Computed values

BeHg2ZnTe4 (Pmm2) by SevenNet-0 (machine-learned potential) => unit cell volume 247.1 Å³, number of atoms in the cell 8, volume per atom 30.89 Å³
Cu2GaAlSe4 (I-4) by HSE06 => unit-cell volume 352.8 Å³, number of formula units Z 2
PuAl2 (P6/mmm) by rMS-RPBEl (remark: not the ground state) => volume of the conventional unit cell 59.77 Å³, number of atoms in the cell 3, volume per atom 19.92 Å³
Ag2HgSnSe2S2 (C2) by r2SCAN => conventional cell volume (16 atoms) 422.1 Å³
CaGa2SiP3N (Cm) by OFR2 => cell volume (16 atoms) 290.9 Å³
TaW (P2/m) by r2SCAN => volume of the conventional unit cell (8 atoms) 134.5 Å³
ScZn2Ga2 (I4/mmm) by r²SCAN+rVV10 => unit cell volume (Z = 2) 166.1 Å³, volume per atom 16.61 Å³
FrK3Br4 (Cmmm) by PBEsol => unit cell volume (16 atoms) 623.2 Å³, volume per atom 38.95 Å³